First-principles data

* triclinic C15H14O2S (P-1): r²SCAN+rVV10 effective electron mass at 3° to the [110] direction 2.8 m₀, effective electron mass at 7° to the [011] direction 13 m₀
* DyCoIn5 (P4/mmm): DFT-r2SCAN shear elastic modulus 41.8 GPa, Young's modulus of elasticity 106 GPa, ν 0.27, ρ_calc 8.63 g/cm³, bulk modulus under hydrostatic loading 77.8 GPa, universal anisotropy index A^U 0.06
* DyVO4 (I41/amd): PBE+D3 E_f -3.06 eV/atom
* chalcopyrite MgGeP2: r²SCANh computed energy band gap 2.18 eV; vs experiment: MgGeP2 (sphalerite, F-43m): band gap 2.0 eV
* tetragonal AuNiHf2 (P4mm): SevenNet-0 (machine-learned potential) minimum optical phonon frequency ω_min at the Γ point (imaginary modes negative) 69.60 cm⁻¹
* rhombohedral PdFeNi2O6 (R3): r²SCAN+U mean atomic volume 10.0 Å^3/atom
* MgPtSi (F-43m): HSE12 C44 28.50 GPa, Poisson's ratio (Voigt–Reuss–Hill average) 0.389, longitudinal wave velocity of the polycrystalline aggregate 4.526 km/s, transverse elastic wave velocity in the polycrystal 1.930 km/s, ΘD (elastic) 251.1 K
* monoclinic HgCd2C3N6 (C2/m): PBEsol+D3(BJ) (remark: doubtful: it includes the strain energy of another functional's geometry) E_mix (ref. CdCN2 and HgCN2, both R-3m) -0.122 meV atom⁻¹
* amorphous silicon germanium oxide (Ge/(Si+Ge) = 0.05): r²SCAN+rVV10 (remark: a learned potential made the glass; the cells have voids) density d 2.24 g/cm³
* monoclinic KIBr (C2/m): B1WC computed energy band gap 3.22 eV
* tetragonal AuNbHf (P4/nmm): DFT-r2SCAN real part of the relative permittivity at 633 nm 6.9, ε″(633 nm) 18
* rhombohedral ordered ZnTe0.5Se0.5 (R3m), H(i) center, defect formation energy minimized over growth conditions: r²SCAN+rVV10 with HSE06 band edges E_form at the VBM (q = +1) 1.43 eV, E_form at the VBM (q = 0) 2.73 eV, E_form at the VBM (q = -1) 3.08 eV
* rhombohedral In2ErKI6 (R3): r²SCAN+rVV10 shifted to the HSE06 gap RI (long-wavelength limit) 2.13, high-frequency dielectric constant ε∞ 4.52, 589 nm refractive index 2.26, optical birefringence (λ → ∞) 0.059, birefringence Δn at 589 nm 0.082, Abbe value 11
* monoclinic YK3F6 (P2_1/c): DFT-r2SCAN computed Eg^dir 7.51 eV
* orthorhombic PtMg2Sr (Cmcm), neutral v(Pt) center, Pt-rich chemical potentials: DFT-r2SCAN defect formation enthalpy ΔHf 2.75 eV
* hexagonal In3NiCa3Ge2 (P-62m): DFT-r2SCAN ε2 at 0.5 eV excluding the intraband (Drude) term 16, ε2 at 0.75 eV excluding the intraband (Drude) term 20, ε2 at 1 eV excluding the intraband (Drude) term 25, ε2 at 1.25 eV excluding the intraband (Drude) term 29, ε2 at 1.5 eV excluding the intraband (Drude) term 27, ε2 at 2 eV excluding the intraband (Drude) term 27
* triclinic K2AuHF6 (P-1): DFT-r2SCAN closest H–F contact distance 1.14 Å, closest Au–F contact distance 1.93 Å, closest K–F contact distance 2.58 Å
* NbPt2 (Immm): PBEsol+DMFT highest long-lived on-site d-electron moment in the paramagnetic (PM) phase 0.100 μ_B, largest instantaneous d-shell magnetic moment 1.721 μ_B, quasiparticle mass enhancement 1/Z 1.060
* orthorhombic VPtTe5 (Cmcm): r²SCAN+rVV10 net spin moment 0.00 μB/atom
* hexagonal EuCl3O12 (P6_3/m): DFT-r2SCAN effective valence band density of states (300 K) 9.9e+20 cm^-3, energy separation to the next valence band of the same spin 0.00 eV, energy distance to the opposite-spin VBM 0.06 eV
* monoclinic C6H5N3 (P2_1/m): r²SCAN+rVV10 energy above the ground-state hull 308 meV atom⁻¹, cohesive energy 5.04 eV/atom, ρ_calc 1.46 g/cm³
* rhombohedral AuCuRh2Mg4 (R-3m): DFT-r2SCAN DOS at the Fermi level 0.43 per eV per atom
* zinc-blende GaAs (F-43m), Bi(As) center, defect formation energy minimized over growth conditions: r²SCAN with HSE06 band edges E_form at the VBM (q = +2) 0.96 eV, E_form at the VBM (q = +1) 0.61 eV, E_form at the VBM (q = 0) 0.55 eV
* Mg3MnH7 (P63/mmc), (11-20) surface, ending in half a plane of H over Mg3MnH3: DFT-r2SCAN H surface-atom displacement along the outward normal, referenced to the slab center -0.02 Å
* monoclinic AlMgYGeO6 (P2_1/c): DFT-r2SCAN mean atomic volume 11.6 Å^3/atom
* monoclinic NbSe3 (P2_1/m): r²SCAN+rVV10, Reuss's bound, as under hydrostatic pressure bulk modulus K 41 GPa
* tetragonal ZrCu4S4 (I-42m): DFT-r2SCAN no 2.862, refractive index nc (E ∥ c) 2.815
* FeP3 (P-1), electrons: r²SCAN + SOC (remark: The undoped crystal's own electrons and holes change the coefficient by 10 μV/K or more up to 10¹⁸ per cm³ at 600 K and up to 10¹⁹ at 900 K, and the second set's often at heavier doping and lower temperature too. Those values hang on the gap, and on giving electrons and holes the same relaxation time. r2SCAN usually makes a gap too narrow) thermopower S with 1e+18 carriers/cm³ at 300 K -633 uV/K, thermopower S with 1e+19 carriers/cm³ at 300 K -436 uV/K, thermopower S with 1e+20 carriers/cm³ at 300 K -246 uV/K, thermopower S with 1e+21 carriers/cm³ at 300 K -92 uV/K
* trigonal Mn2KRb3Cl9 (P-3m1): r²SCAN+U+rVV10 closest Mn–Cl contact distance 2.38 Å, closest K–Cl contact distance 2.95 Å, closest Rb–Cl contact distance 3.45 Å
* tetragonal RhGeRuO6 (P4_2nm): DFT-r2SCAN C11 332 GPa, C12 234 GPa, C13 176 GPa, C33 553 GPa, C44 126 GPa, C66 236 GPa
* tetragonal Al2PtRh (P4/mmm): DFT-HSE06 computed energy band gap 0.00 eV
* ZnSn2Sb2 (F222): r²SCAN+rVV10 computed energy band gap 0.00 eV